[DFT-r2SCAN] scandium cobalt boride (ScCo12B6) in #166: magnetisation = 0.63 T, spin polarisation at Fermi level = -39 %
[DFT-r2SCAN] Sn5Te6 in P-1: magnetic moment = 0.00 μB per atom
[DFT-r2SCAN] Y2Rh3PdIn2 intermetallic in #156: interband ε2 (3 eV) = 11, interband ε2 (5 eV) = 7.0
[r²SCAN + SOC] Ba2Ca2BiSbS in #107, electrons as charge carriers (remark: The undoped crystal's own electrons and holes change the coefficient by 10 μV/K or more up to 10¹⁸ per cm³ at 600 K and up to 10¹⁹ at 900 K, and the second set's often at heavier doping and lower temperature too. Those values hang on the gap, and on giving electrons and holes the same relaxation time. r2SCAN usually makes a gap too narrow. HSE06 gives these bands a gap of 0.56 eV): Seebeck coefficient at 300 K (doping 1e+18 per cm³) = -339 μV/K, Seebeck coefficient at 300 K (doping 1e+19 per cm³) = -159 μV/K, Seebeck coefficient at 300 K (doping 1e+20 per cm³) = -52 μV/K